Calculations on Cs2BiInS4 in P2/c with r2SCAN+rVV10 yield a cell volume V of 455.0 Å³ and a number of atoms in the cell of 16. Calculations on Ta₂MoCo in No. 123 with PBEsol yield a conventional cell volume (4 atoms) of 60.46 Å³. Calculations on Ca4S3 in R-3m with rev-vdW-DF2 yield a volume of the unit cell (hexagonal axes, 21 atoms) of 534.7 Å³. Calculations on Li₄MgGe₂Se₇ in No. 9 with r2SCAN+rVV10 yield a volume of the unit cell (56 atoms) of 1331 Å³. With EAM (force field), we obtain for Fe₃Ni₅ in No. 6 a volume of the unit cell (Z = 1) of 89.29 Å³. Calculations on Y2In3N5 in R-3m with AM05 yield a conventional cell volume (hexagonal axes) of 396.5 Å³ and a number of atoms in the cell of 30. Calculations on 8H-zinc sulphide in No. 186 with Stillinger-Weber (force field) yield a cell volume of 316.0 Å³, a number of formula units Z of 8 and a volume per atom of 19.75 Å³. Calculations on neptunium hexaboride in No. 221 with r2SCAN yield a volume of the unit cell of 69.09 Å³ and a number of formula units Z of 1. With SevenNet-l3i5 (machine-learned potential), we obtain for NiAgCu₁₂Ge₂ in No. 44 a unit cell volume (32 atoms) of 401.7 Å³. Calculations on Ti₅V₃B₈C₄ in No. 166 with r2SCAN yield a volume of the unit cell (hexagonal axes, 60 atoms) of 527.4 Å³ and a volume per atom of 8.790 Å³. Calculations on Cs₂LuF₅ in No. 38 with r2SCAN yield a unit cell volume (Z = 2) of 321.1 Å³. Calculations on TaV2C in Cmcm with r2SCAN yield a unit cell volume of 188.5 Å³ and a number of formula units Z of 4. With PET-OMat-S (machine-learned potential), we obtain for Li₃LaAs₂ in No. 164 a unit-cell volume (6 atoms) of 115.8 Å³ and a volume per atom of 19.30 Å³. With PBEsol, we obtain for Sn₂Ge₄Te₃S₃ in No. 6 a volume of the conventional unit cell of 301.3 Å³ and a number of atoms in the cell of 12. Calculations on Ba₂AgIn₂ in No. 12 with PET-OMAD-S (machine-learned potential) yield a unit cell volume of 628.6 Å³, a number of formula units Z of 4 and a volume per atom of 31.43 Å³. With PBEsol, we obtain for K₂Mg₂AsSb in No. 99 a conventional cell volume of 173.2 Å³ and a number of formula units Z of 1. With r2SCAN, we obtain for CuU₃O₁₀ in No. 2 a unit cell volume (14 atoms) of 205.8 Å³. Calculations on Ag₄GeCS₆ in No. 8 with SevenNet-0 (machine-learned potential) yield a conventional cell volume of 578.9 Å³ and a number of atoms in the cell of 24. Calculations on WTi₂ReS₈ in No. 156 with PBE+D3(BJ) yield a unit cell volume of 212.5 Å³, a number of formula units Z of 1 and a volume per atom of 17.71 Å³. With r2SCAN, we obtain for Sc2Ir2B in C2/c a unit cell volume (20 atoms) of 323.6 Å³. Calculations on MnFe₈Pd₃ in No. 47 with SevenNet-0 (machine-learned potential) yield a unit cell volume of 155.2 Å³ and a number of atoms in the cell of 12. Calculations on GeGa₂Te₄ in No. 166 with r2SCAN+rVV10 yield a cell volume V (hexagonal axes, 21 atoms) of 568.0 Å³. Calculations on NiMnCr₂O₆ in No. 146 with PBE yield a cell volume V (hexagonal axes, Z = 3) of 290.1 Å³ and a volume per atom of 9.670 Å³. With r2SCAN, we obtain for V₇W in No. 166 a cell volume (hexagonal axes) of 657.1 Å³ and a number of formula units Z of 6. With r2SCAN, we obtain for BaSrMn₂O₆ in No. 157 a cell volume of 395.1 Å³, a number of formula units Z of 3 and a volume per atom of 13.17 Å³. Calculations on Nb₄CuSn in No. 97 with HISS yield a unit-cell volume of 211.2 Å³ and a number of atoms in the cell of 12. Calculations on Cd6SiGeO2 in Imm2 with SevenNet-l3i5 (machine-learned potential) yield a cell volume of 383.0 Å³ and a number of formula units Z of 2. Calculations on Pb₂CuCdO₄ in No. 123 with LDA yield a unit cell volume of 125.3 Å³ and a number of formula units Z of 1. Calculations on Cd2Zn4SOTe4 in C2 with SevenNet-l3i5 (machine-learned potential) yield a volume of the unit cell of 630.8 Å³ and a number of atoms in the cell of 24. Calculations on SrIr₂Si₂ in No. 139 with r2SCAN yield a unit cell volume (10 atoms) of 178.5 Å³. Calculations on B-type yttria with PET-OMAD-S (machine-learned potential) yield a unit-cell volume of 404.1 Å³, a number of formula units Z of 6 and a volume per atom of 13.47 Å³. With r2SCAN+rVV10, we obtain for W₂Se₃Te in No. 156 a unit cell volume of 131.5 Å³ and a number of formula units Z of 1.